crystal & space group & functional & remark & result \\
\hline
La3BiO3Se3 & R-3m & r²SCAN+rVV10 & - & total magnetic moment 0.00 μB/formula unit \\
tetragonal Na$_3$(BF$_4$)I$_2$ & I$\bar{4}$2m, #121 & DFT (PBE) & - & net magnetic moment 0.00 μB per formula unit \\
tetragonal Mn$_3$Ni & P4/mmm, #123 & r2SCAN meta-GGA & - & magnetic moment per formula unit 4.79 μB \\
Ag8Ta3Nb4SbO24 & I4/mmm & HSE06 hybrid DFT & - & magnetic moment per formula unit 0.00 μB \\
orthorhombic Nb$_6$Ga$_5$Ge$_2$Si$_5$ & Pmma, #51 & r2SCAN meta-GGA & - & net moment 0.00 μB/formula unit \\
AuTiS2 & P63/mmc & r2SCAN meta-GGA & - & magnetic moment 0.00 μB/formula unit \\
Hf2Ni2Pd & P4/mbm & r2SCAN meta-GGA & - & net moment 0.00 μB/formula unit \\
tetragonal HgCdSn$_2$Sb$_4$ & I$\bar{4}$, #82 & r²SCAN+rVV10 & - & total magnetic moment 0.00 μB/formula unit \\
ThCs$_2$I$_6$ & Fm-3m & r²SCAN+rVV10 & - & magnetic moment 0.00 μB/formula unit \\
CoNiAl2 & P4/mmm & r2SCAN meta-GGA & - & magnetic moment 0.71 μB/formula unit \\
Mg4P6N12S & I-43m & r2SCAN meta-GGA & - & net moment m per formula unit 0.00 Bohr magnetons \\
orthorhombic RbVTeO$_6$ & Ima2, #46 & r²SCAN+U & - & magnetic moment 0.00 μB per formula unit \\
tetragonal RbVNF$_3$ & P4mm, #99 & r2SCAN meta-GGA & - & total magnetic moment per formula unit 0.00 μB \\
triclinic Mn$_2$Fe$_5$ & P$\bar{1}$, #2 & r2SCAN meta-GGA & - & magnetic moment 12.85 μB per formula unit \\
orthorhombic Ga$_8$Al$_8$GeSi$_3$Sb$_8$Te$_4$ & P222, #16 & r²SCAN+rVV10 & - & magnetic moment 0.00 μB/formula unit \\
Mn2IrCoGe2 & P-6m2 & r2SCAN meta-GGA & another spin order may be lower & total spin moment 8.07 μB/formula unit \\
Cr3CuZn4 & Im-3m & DFT (PBE) & - & magnetic moment 0.00 μB per formula unit \\
orthorhombic La$_2$Pd$_4$Ga$_3$ & Cmce, #64 & r2SCAN meta-GGA & - & net magnetic moment 0.00 μB/formula unit \\
Mn4GaSe8 & F-43m & r²SCAN+rVV10 & - & net moment 14.98 μB/formula unit \\
cubic Zr$_6$Cu$_7$Zn$_{16}$ & Fm$\bar{3}$m, #225 & r2SCAN meta-GGA & - & total magnetization 0.00 μB per formula unit \\
orthorhombic MoAu$_5$ & Cmmm, #65 & HSE06 hybrid DFT & not the ground state & total magnetic moment per formula unit 3.61 μB \\
cubic Heusler Ni$_2$MnGa & - & DFT (PBEsol) & - & magnetic moment per formula unit 3.97 μB \\
monoclinic HgSnS$_3$ & P2$_1$/m, #11 & r2SCAN meta-GGA & - & total spin moment 0.00 μB/formula unit \\
cubic Na$_3$Co$_4$Ge$_4$ & I$\bar{4}$3m, #217 & DFT (PBEsol) & - & magnetic moment 0.00 μB/formula unit \\